r²SCAN+D3(BJ)-ATM predicts that LiVF6 (No. 225) has a unit-cell volume (Z = 4) of 428.3 Å³. r2SCAN meta-GGA predicts that LiFe2Ir4Ga (No. 123) has a unit-cell volume (Z = 1) of 105.8 Å³ and a volume per atom of 13.23 Å³.